1. double perovskite Ba2MgTeO6: r²SCAN net spin moment 0.00 μB/atom
2. LiCrF4 (Cmmm): r²SCAN (remark: the magnetic order is undecided) net spin moment 0.50 μB/atom
3. LiZr2N3 (Immm): r²SCAN net spin moment 0.00 μB/atom
4. BaUO4 (R-3m): r2SCAN+rVV10 net spin moment 0.00 μB/atom